Calculated properties

formula & symmetry & functional & result \\
\hline
YAlGe & P-6m2 & DFT (r2SCAN) & volume-normalized absorption cross section of a small nanosphere in water (400–700 nm) 15 μm²/μm³; volume-normalized absorption cross section of a small nanosphere in water (700–1350 nm) 4.2 μm²/μm³ \\
Li6CuB4O10 & P1 & r²SCAN+U & average copper spin moment with its induced spin polarisation included 1 μ_B \\